Computed values

formula, space group, method, reflectance at 450 nm [%], reflectance at 550 nm [%], reflectance at 633 nm [%], reflectance at 650 nm [%]
Mn2SrO6, P-31m, r2SCAN+U, 17, 16, 12, 11
SnZr4MgC2, P-6m2, r2SCAN, 40, 45, 50, 52
Pd5MnP, P4/mmm, r2SCAN, 55, 60, 59, 59
MnP-type PdSi, Pnma, r2SCAN, 50, 48, 47, 46
Ga9Pd2Sc3, Immm, r2SCAN, 57, 60, 63, 62
Rh2PdSn, I4/mmm, r2SCAN, 52, 61, 65, 65
ZnPdCa, Pnma, r2SCAN, 54, 69, 65, 64
BaPd4Ag2, I4/mmm, r2SCAN, 45, 44, 47, 47
Ca3MgZn3, P21/m, r2SCAN, 65, 72, 74, 74
Ga3InPd12, P4/mmm, r2SCAN, 59, 67, 65, 64
Zn9Cu4Sr, I4/mcm, r2SCAN, 63, 61, 65, 67
ZnIr3Cr2, P4/mmm, r2SCAN, 59, 62, 64, 65
Sn2PtPd5, Pbam, r2SCAN, 63, 67, 67, 66
AlZnPdCa, R3m, r2SCAN, 51, 61, 71, 72
Sr2Ag6ZnGa, C2/m, r2SCAN, 70, 72, 70, 70
Ga5InBa5, P-6m2, r2SCAN, 48, 47, 52, 52
Cu3NiSr2As4, P-4m2, r2SCAN, 36, 26, 51, 53
V3Co3Ga2, Pn-3m, r2SCAN, 57, 64, 63, 62
Cu2Mg7Ca3, R-3m, r2SCAN, 67, 76, 82, 83
Y4PdAl, F-43m, r2SCAN, 55, 54, 56, 56
aurous sulfide (Au2S), P4/nmm, r2SCAN+rVV10, 33, 32, 35, 36
U3Si2C2, I4/mmm, r2SCAN, 46, 53, 55, 55
Co3Fe4, R-3m, r2SCAN, 52, 56, 59, 60
Heusler AlPd2Sc, -, r2SCAN, 33, 31, 61, 65